{"compound": "monoclinic Cu10Hg3Cd2Sn5S20", "space_group": "C2", "method": "DFT-r2SCAN", "unit-cell volume [Å³]": 1702, "number of formula units Z": 2}
{"compound": "wurtzite ZnS", "space_group": "P63mc", "method": "r2SCAN+D3(BJ)-ATM", "unit-cell volume (Z = 2) [Å³]": 77.47}
{"compound": "monoclinic CeCu3Cl8", "space_group": "C2/m", "method": "r2SCAN+rVV10", "unit-cell volume [Å³]": 550.8, "number of formula units Z": 2}
{"compound": "tetragonal Hf2CrGe2", "space_group": "P4/mbm", "method": "DFT-r2SCAN", "unit-cell volume [Å³]": 173.7, "number of atoms in the cell": 10}
{"compound": "NpBe2Si2", "space_group": "C2/m", "method": "DFT-r2SCAN", "unit-cell volume (Z = 2) [Å³]": 146.4}
{"compound": "AuPdSn2", "space_group": "P-3m1", "method": "vdW-DF-cx", "unit-cell volume (Z = 1) [Å³]": 86.35}
{"compound": "orthorhombic Al3AsP2", "space_group": "Cmc21", "method": "DFT-r2SCAN", "unit-cell volume [Å³]": 511.2, "number of atoms in the cell": 24}
{"compound": "orthorhombic CoBiS", "space_group": "Pmn21", "method": "HSE12s", "unit-cell volume [Å³]": 109.6, "number of atoms in the cell": 6}
{"compound": "orthorhombic ordered Sn0.5Ge0.25Si0.25O2", "space_group": "Pmmm", "method": "DFT-PBE", "unit-cell volume (12 atoms) [Å³]": 128.3, "volume per atom [Å³]": 10.69}
{"compound": "monoclinic Te2Se", "space_group": "P2/c", "method": "r2SCANh", "unit-cell volume (Z = 2) [Å³]": 218.7, "volume per atom [Å³]": 36.45}
{"compound": "tetragonal Au2Cu2TiS4", "space_group": "I-42m", "method": "PET-MAD-S 1.6 (machine-learned potential)", "unit-cell volume (Z = 2) [Å³]": 348.7, "volume per atom [Å³]": 19.37}
{"compound": "rhombohedral BiSb3Zr4O14", "space_group": "R-3m", "method": "MACE-MPA-0+D3(BJ) (machine-learned potential)", "unit-cell volume (hexagonal axes) [Å³]": 912.6, "number of atoms in the cell": 66}
{"compound": "Mg2SiGeN4", "space_group": "Pc", "method": "DFT-PBEsol", "unit-cell volume [Å³]": 179.2, "number of formula units Z": 2}
{"compound": "trigonal TaNbN", "space_group": "P31m", "method": "DFT-r2SCAN", "unit-cell volume [Å³]": 120.6, "number of atoms in the cell": 9}
{"compound": "alpha-HgS", "method": "PET-OMat-S+D3(BJ) (machine-learned potential)", "unit-cell volume [Å³]": 142.1, "number of atoms in the cell": 6}
{"compound": "Mn6PdBi6", "space_group": "P-62m", "method": "DFT-r2SCAN", "unit-cell volume (13 atoms) [Å³]": 304.8}
{"compound": "orthorhombic Rh2Ru", "space_group": "Immm", "method": "DFT-PBEsol", "unit-cell volume [Å³]": 80.53, "number of atoms in the cell": 6}
{"compound": "tetragonal PdPt5Sn2", "space_group": "I4mm", "method": "DFT-r2SCAN", "unit-cell volume [Å³]": 779.5, "number of atoms in the cell": 48, "volume per atom [Å³]": 16.24}
{"compound": "CuGe2P3", "space_group": "Imm2", "method": "DFT-r2SCAN", "unit-cell volume (12 atoms) [Å³]": 229.6}
{"compound": "orthorhombic MgSiN2", "space_group": "Pna21", "method": "DFT-PBE", "unit-cell volume (Z = 4) [Å³]": 174.4}
{"compound": "tetragonal AgCu2Cl4", "space_group": "I-4", "method": "PET-OMat-S (machine-learned potential)", "unit-cell volume [Å³]": 346.7, "number of formula units Z": 2}
{"compound": "trigonal Y2MoO6", "space_group": "P321", "method": "r2SCAN+U", "unit-cell volume [Å³]": 355.1, "number of formula units Z": 3}
{"compound": "trigonal CdPbTe2", "space_group": "P3m1", "method": "DFT (LDA)", "unit-cell volume [Å³]": 153.6, "number of atoms in the cell": 4}
{"compound": "orthorhombic Ta7W", "space_group": "Cmmm", "method": "DFT-r2SCAN", "unit-cell volume (Z = 2) [Å³]": 284.8}